## Cl6LaLiNa2 (R3, #146)
r2SCAN+rVV10 results
mean Bader atomic volume of sodium: 9.2 Å3
mean Bader atomic volume of lithium: 3.9 Å3
mean Bader atomic volume of lanthanum: 20.8 Å3
mean Bader atomic volume of chlorine: 34.6 Å3

## Ge12Pt4Y (Im-3, #204)
DFT (r2SCAN) results
mean Bader atomic volume of yttrium: 17.5 Å3
mean Bader atomic volume of platinum: 22.2 Å3
mean Bader atomic volume of germanium: 17.9 Å3

## C10H6Ag2N10O6 (C2/c, #15)
r2SCAN+rVV10 results
mean Bader atomic volume of silver: 20.0 Å3
mean Bader atomic volume of carbon: 8.6 Å3
mean Bader atomic volume of oxygen: 15.1 Å3
mean Bader atomic volume of nitrogen: 11.6 Å3
mean Bader atomic volume of hydrogen: 5.5 Å3

## Mg3PdSc4 (P4/mmm, #123)
DFT (r2SCAN) results
mean Bader atomic volume of scandium: 16.3 Å3
mean Bader atomic volume of magnesium: 25.5 Å3
mean Bader atomic volume of palladium: 32.5 Å3

## BrCdCl2Tl (Cmcm, #63)
r2SCAN+rVV10 results
mean Bader atomic volume of thallium: 30.8 Å3
mean Bader atomic volume of cadmium: 17.2 Å3
mean Bader atomic volume of bromine: 33.3 Å3
mean Bader atomic volume of chlorine: 31.4 Å3

## Al4Pd3Y2Zn (P-4m2, #115)
DFT (r2SCAN) results
mean Bader atomic volume of yttrium: 16.2 Å3
mean Bader atomic volume of palladium: 30.3 Å3
mean Bader atomic volume of zinc: 20.2 Å3
mean Bader atomic volume of aluminum: 10.1 Å3

## GeTa3(PO4)6 (R3)
DFT (r2SCAN) results
mean Bader atomic volume of germanium: 5.7 Å3
mean Bader atomic volume of tantalum: 9.4 Å3
mean Bader atomic volume of phosphorus: 2.7 Å3
mean Bader atomic volume of oxygen: 16.1 Å3

## CaMg7Ni5 (Imm2, #44)
DFT (r2SCAN) results
mean Bader atomic volume of calcium: 14.4 Å3
mean Bader atomic volume of magnesium: 7.9 Å3
mean Bader atomic volume of nickel: 29.1 Å3

## Cs2TiF6 (Fm-3m)
DFT (r2SCAN) results
mean Bader atomic volume of cesium: 35.3 Å3
mean Bader atomic volume of titanium: 6.4 Å3
mean Bader atomic volume of fluorine: 16.3 Å3

## INiO6Rb (P312, #149)
DFT (r2SCAN) results
mean Bader atomic volume of rubidium: 26.8 Å3
mean Bader atomic volume of nickel: 6.7 Å3
mean Bader atomic volume of iodine: 8.7 Å3
mean Bader atomic volume of oxygen: 14.6 Å3

## CuLa2Mg4Rh (Amm2, #38)
DFT (r2SCAN) results
mean Bader atomic volume of lanthanum: 27.1 Å3
mean Bader atomic volume of magnesium: 12.8 Å3
mean Bader atomic volume of rhodium: 43.4 Å3
mean Bader atomic volume of copper: 36.9 Å3

## BaPt6Si4 (P1, #1)
DFT (r2SCAN) results
mean Bader atomic volume of barium: 23.5 Å3
mean Bader atomic volume of platinum: 23.2 Å3
mean Bader atomic volume of silicon: 10.5 Å3

## PdPt2Sc5 (Pbam, #55)
DFT (r2SCAN) results
mean Bader atomic volume of scandium: 11.8 Å3
mean Bader atomic volume of palladium: 32.1 Å3
mean Bader atomic volume of platinum: 33.1 Å3

## FeGe3 (P-1, #2)
DFT (r2SCAN) results
mean Bader atomic volume of iron: 11.7 Å3
mean Bader atomic volume of germanium: 17.2 Å3

## Fe3NiZr2 (P6_3/mmc, #194)
DFT (r2SCAN) results
mean Bader atomic volume of zirconium: 14.3 Å3
mean Bader atomic volume of iron: 14.5 Å3
mean Bader atomic volume of nickel: 15.2 Å3

## CuNpO6Sr2 (C2/m, #12)
r2SCAN+U results
mean Bader atomic volume of strontium: 16.6 Å3
mean Bader atomic volume of copper: 9.4 Å3
mean Bader atomic volume of neptunium: 13.6 Å3
mean Bader atomic volume of oxygen: 13.6 Å3

## AcBi2O6Rb3 (P-3m1, #164)
DFT (r2SCAN) results
mean Bader atomic volume of rubidium: 26.8 Å3
mean Bader atomic volume of bismuth: 31.0 Å3
mean Bader atomic volume of actinium: 21.6 Å3
mean Bader atomic volume of oxygen: 18.4 Å3

## Al2CuMn (P4/mmm, #123)
DFT (r2SCAN) results
mean Bader atomic volume of manganese: 15.7 Å3
mean Bader atomic volume of copper: 17.0 Å3
mean Bader atomic volume of aluminum: 10.2 Å3

## AsBaZr (P4/nmm, #129)
r2SCAN+rVV10 results
mean Bader atomic volume of barium: 41.6 Å3
mean Bader atomic volume of zirconium: 18.9 Å3
mean Bader atomic volume of arsenic: 37.1 Å3

## Ge2Ni2PdPt (P4mm, #99)
DFT (r2SCAN) results
mean Bader atomic volume of nickel: 10.8 Å3
mean Bader atomic volume of palladium: 16.1 Å3
mean Bader atomic volume of platinum: 18.7 Å3
mean Bader atomic volume of germanium: 12.4 Å3

## ordered Mg0.75Zn0.25O (P4/mmm, #123)
DFT (r2SCAN) results
mean Bader atomic volume of magnesium: 4.5 Å3
mean Bader atomic volume of zinc: 8.4 Å3
mean Bader atomic volume of oxygen: 13.4 Å3

## body-centered cubic Ag
DFT (r2SCAN) results
mean Bader atomic volume of silver: 17.4 Å3

## LaNiCuZn (R3m)
DFT (r2SCAN) results
mean Bader atomic volume of lanthanum: 23.5 Å3
mean Bader atomic volume of nickel: 17.4 Å3
mean Bader atomic volume of copper: 17.2 Å3
mean Bader atomic volume of zinc: 16.5 Å3

## CaMgTaN3 (P21/m)
DFT (r2SCAN) results
mean Bader atomic volume of calcium: 11.0 Å3
mean Bader atomic volume of magnesium: 5.1 Å3
mean Bader atomic volume of tantalum: 10.1 Å3
mean Bader atomic volume of nitrogen: 15.0 Å3

## In3Sc2 (P4/m, #83)
DFT (r2SCAN) results
mean Bader atomic volume of scandium: 13.6 Å3
mean Bader atomic volume of indium: 28.6 Å3

## BaLaS2 (R-3m, #166)
r2SCAN+rVV10 results
mean Bader atomic volume of barium: 27.4 Å3
mean Bader atomic volume of lanthanum: 22.8 Å3
mean Bader atomic volume of sulfur: 31.5 Å3

## CoNi2 (C2/c, #15)
DFT (r2SCAN) results
mean Bader atomic volume of cobalt: 10.4 Å3
mean Bader atomic volume of nickel: 10.7 Å3

## La2ScAg (P4mm)
DFT (r2SCAN) results
mean Bader atomic volume of lanthanum: 33.0 Å3
mean Bader atomic volume of scandium: 18.0 Å3
mean Bader atomic volume of silver: 31.4 Å3

## CEu2GeO7 (P-1, #2)
DFT (r2SCAN) results
mean Bader atomic volume of europium: 14.9 Å3
mean Bader atomic volume of germanium: 8.0 Å3
mean Bader atomic volume of carbon: 2.9 Å3
mean Bader atomic volume of oxygen: 13.9 Å3

## C16H20FNO2 (P1, #1)
r2SCAN+rVV10 results
mean Bader atomic volume of carbon: 9.2 Å3
mean Bader atomic volume of hydrogen: 6.5 Å3
mean Bader atomic volume of oxygen: 15.5 Å3
mean Bader atomic volume of nitrogen: 11.1 Å3
mean Bader atomic volume of fluorine: 15.2 Å3

## BaCuO7P2 (P-1, #2)
DFT (r2SCAN) results
mean Bader atomic volume of barium: 23.6 Å3
mean Bader atomic volume of copper: 10.3 Å3
mean Bader atomic volume of phosphorus: 2.8 Å3
mean Bader atomic volume of oxygen: 14.7 Å3

## Ca2CoGe4Ru3 (P-4m2, #115)
DFT (r2SCAN) results
mean Bader atomic volume of calcium: 13.4 Å3
mean Bader atomic volume of cobalt: 14.9 Å3
mean Bader atomic volume of ruthenium: 19.7 Å3
mean Bader atomic volume of germanium: 18.8 Å3